- La4Zn4Si3Ge (C2): DFT-PBEsol unit cell volume 521.5 Å³, number of formula units Z 2, volume per atom 21.73 Å³
- IrRh3 (P4/mmm): DFT (r2SCAN) unit cell volume 55.35 Å³, number of atoms in the cell 4, volume per atom 13.84 Å³